Formula; Symmetry; System; Theory; Remark; Result
Sc5Au4In; P4/mmm; (101) surface, 6.6 Å film; r2SCAN meta-GGA; -; surface energy σ 1.42 J m⁻²
Y₃SbP₂; P3̄m1, No. 164; -; r2SCAN meta-GGA; -; "interband ε2 at 3 eV 9.2; interband ε2 at 5 eV 9.4"
Sc₁₂Ni₆Pt; Im3̄, No. 204; -; r2SCAN meta-GGA; -; K 87.5 GPa
WCo; P6₃/mmc, No. 194; Ni_{Co} defect, 1 of 18 replaced; rev-vdW-DF2; doubtful: it includes the strain energy of another functional's geometry; substitutional energy 0.14 eV
BaCoNpO₅; C2/c, No. 15; -; r²SCAN+U; -; formation energy from the elements -2.67 eV atom⁻¹
HgCo₂Cl₆; C2/c, No. 15; -; r²SCAN+U+rVV10; -; "mean net atomic charge of Hg from Bader analysis 0.94 e; mean net atomic charge of Co from Bader analysis 1.23 e; mean net atomic charge of Cl from Bader analysis -0.57 e"
SrSnSe2; R-3m; -; r²SCAN0; -; theoretical E_gap 2.38 eV
LaCoRh₂Ga₄; R3̄m, No. 166; -; r2SCAN meta-GGA; -; "n(Rh 4d) per atom summed over filled states 8.4; normalized first moment of the occupied Rh 4d projected density of states about EF -2.68 eV; n(Ga 4s) per atom summed over filled states 1.1; normalized first moment of the occupied Ga 4s projected density of states about EF -6.98 eV; n(Ga 4p) per atom summed over filled states 2.1; normalized first moment of the occupied Ga 4p projected density of states about EF -3.50 eV"
Y3Rh2Ag; P4/mmm; -; MACE-MPA-0 (machine-learned potential); -; "second-order elastic constant C44 30.24 GPa; Poisson's ratio from the Hill-averaged bulk and shear moduli 0.331; polycrystalline longitudinal sound velocity 4.061 km/s; isotropic aggregate VS 2.042 km/s; elastic Debye temperature θD 244.2 K"
SrLa₂AlN; P4/mmm, No. 123; -; GGA-PBEsol; without LO-TO splitting; ω_max(Γ) 289 cm^-1
half-Heusler LuNiSb; -; -; SevenNet-0 (machine-learned potential); -; bulk modulus B0 100 GPa
SrPt₂GaAl; I4̄m2, No. 119; -; HSE06 hybrid DFT; -; volume per atom 20.0 Å^3/atom
WCo₇; P6̄m2, No. 187; -; r2SCAN meta-GGA; -; "mean phonon frequency ⟨ω⟩ for W atoms 132 cm^-1; mean phonon frequency ⟨ω⟩ for Co atoms 204 cm^-1"
ScNi₇; P6̄m2, No. 187; -; r2SCAN meta-GGA; -; volume per atom 11.5 Å^3/atom
CuSnAsS₄; Imma, No. 74; -; r²SCAN shifted to the HSE06 gap; -; "static index of refraction (electronic only) 3.37; optical dielectric constant 11.3; refractive index at 589 nm 4.06; Δn(λ → ∞) 0.005; birefringence at 589 nm 0.220; absorption threshold for vertical transitions at α = 1 μm⁻¹ 1.51 eV"
KLiFe₂Cl₈; C2/m, No. 12; -; r²SCAN+U+rVV10; -; net magnetic moment μ 0.00 μ_B/atom